Simulation summary

According to PET-OMat-S (machine-learned potential), SmAu₂Si₂ [I4/mmm, tetragonal] has a volume of the conventional unit cell of 190.0 Å³ and a number of atoms in the cell of 10.

According to r2SCAN, Ba₂Mg₁₂Zn₇ [P6̄, hexagonal] has a volume of the conventional unit cell of 479.2 Å³ and a number of atoms in the cell of 21.

According to optB88-vdW, NiTaP₂ [P6₃/mmc, hexagonal] has a volume of the conventional unit cell (8 atoms) of 115.3 Å³.

At the PET-OMat-S (machine-learned potential) level, Sn₃GeO₈ [I4̄2m, tetragonal] shows a volume of the conventional unit cell of 271.6 Å³ and a number of formula units Z of 2.

According to r2SCAN+D3(BJ), HfZrS₄ [C2/m, monoclinic] has a volume of the conventional unit cell of 541.1 Å³ and a number of formula units Z of 4.

At the r2SCAN level, kesterite Ag₂ZnGeSe₄ shows a volume of the conventional unit cell (Z = 2) of 397.0 Å³.

At the r2SCAN+rVV10 level, Zr₂HfS₂Se₄ [P3m1, trigonal] shows a volume of the conventional unit cell (Z = 1) of 220.8 Å³.

According to LDA, Pb₂AlTaO₆ [P4/mmm, tetragonal] has a volume of the conventional unit cell of 119.0 Å³ and a number of atoms in the cell of 10.

At the r2SCAN+rVV10 level, Ba₂Sc₂O₅ [P4/mmm, tetragonal] shows a volume of the conventional unit cell of 140.5 Å³, a number of formula units Z of 1 and a volume per atom of 15.61 Å³.

At the r2SCAN+rVV10 level, lutetium monotelluride [P6₃/mmc, hexagonal] shows a volume of the conventional unit cell of 108.6 Å³ and a number of formula units Z of 2.

According to MACE-MPA-0 (machine-learned potential), VW₂Si₆ [C2/m, monoclinic] has a volume of the conventional unit cell of 239.5 Å³ and a number of atoms in the cell of 18.

At the PBE level, fcc iron shows a volume of the conventional unit cell of 42.11 Å³, a number of atoms in the cell of 4 and a volume per atom of 10.53 Å³.